tetragonal ScNbSi2O8 (I-4m2) | r²SCAN | average vibrational frequency of the scandium atoms 292 cm^-1 | average vibrational frequency of the niobium atoms 260 cm^-1 | average vibrational frequency of the silicon atoms 594 cm^-1 | average vibrational frequency of the oxygen atoms 510 cm^-1
rhombohedral Sc2(SeO3)3·3H2O (R3c) | r²SCAN (remark: signs depend on the cell's orientation) | linear EO (Pockels) coefficient r33 4.75 pm/V | linear EO (Pockels) coefficient r13 -1.15 pm/V | linear EO (Pockels) coefficient r51 -0.28 pm/V | linear EO (Pockels) coefficient r22 0.08 pm/V
trigonal Sn3Pt2S8Se2 (P3m1), ε_[11-20] = -0.5%, uniaxial | rVV10 | lowest q = 0 optical phonon frequency ν_opt (minus sign if imaginary) 15.18 cm^-1
trigonal BiCr(PO4)2 (P-3m1) | r2SCAN+U | separation of the two highest valence bands in the VBM spin channel 0.11 eV
Mg6Ir5Cu (Cmmm) | r²SCAN | real permittivity ε′ at 633 nm -11 | dielectric loss factor ε″ at 633 nm wavelength 15
monoclinic Zr3AsTe3 (P2_1/m) | r2SCAN+rVV10 | heat of formation -1.1 eV atom⁻¹
tetragonal AuZn2Pb intermetallic (P4/mmm) | r²SCAN (remark: doubtful: two programs disagree under PBEsol) | n at 193 nm 0.704
monoclinic Sr8PdPt2 intermetallic (C2/m) | r²SCAN | (ρλ)_max (worst transport axis) 50.3 ×10⁻¹⁶ Ω m²
RbCeCdTe3 (Cmcm) | r2SCAN+rVV10 | energy above the convex hull 0.0 meV per atom | cohesive energy of the solid 3.63 eV atom⁻¹ | mass per unit volume 5.41 g/cm^3 | ΔHf (incl. SOC) -1.284 eV atom⁻¹
C6H11Cl13N2Zn6 (C2) | r2SCAN+rVV10 | bulk elastic modulus 13 GPa
monoclinic lithium scandium iodide LiScI4 (C2/m), ultrathin sheet, number of layers: 4 | TM | E_vac − E_VBM 6.2 eV
(0001) rhombohedral copper tin chloride CuSnCl3 surface (R-3c) | r2SCAN+rVV10 (remark: may be polar) | surface energy per unit area 0.3 J m-2
Sr4Bi2O9 (P21/c), Sr vacancy, site 4e at 0.16 0.0 0.67 | r2SCAN with HSE06 band edges | ZPL energy for hole capture by the +1 charge state 1.21 eV | classical hole capture barrier from the configuration coordinate diagram (initial charge +1) 0.00 eV
tetragonal yttrium molybdenum oxide Y2Mo2O7 (I4_1/a) | r2SCAN+U | magnetic ordering (Curie) temperature 121 K | magnetic ordering temperature in the mean-field approximation 184 K | Curie–Weiss θ 184 K | total magnon bandwidth W_mag 68 meV | spin-wave stiffness 104 meV Å² | exchange stiffness constant Aex 1.2 pJ/m [expt.: Y2Mo2O7 (pyrochlore, Fd-3m): Curie-Weiss temperature -200 K (polycrystal, approximate, fit 300 to 1000 K, magnetic susceptibility)]
tetragonal lithium zinc oxide Li6ZnO4 (P4_2/nmc) | HSE | calculated minimum direct band gap 5.50 eV | calculated band gap with SOC 5.50 eV
2H-LiNbS2, for T = 600 K | r²SCAN | median phonon MFP for thermal transport 14 nm | median group velocity vg of the heat carriers 3.3 km s⁻¹ | median phonon lifetime (heat-carrying modes) 5.1 ps